{"formula": "non-crystalline Si33.33O66.67", "case": "Fe_Si center, average over sites", "xc": "DFT-HSE06", "remark": "this method failed its lab check; a learned potential made the glass; HSE06 spreads holes too much in silica", "trap level Et − Ev (1+/0) [eV]": 0.52, "trap depth Ec − Et (1+/0) [eV]": 6.97, "trap level Et − Ev (0/1-) [eV]": 2.42, "trap depth Ec − Et (0/1-) [eV]": 5.07, "trap level Et − Ev (1-/2-) [eV]": 6.96, "trap depth Ec − Et (1-/2-) [eV]": 0.53}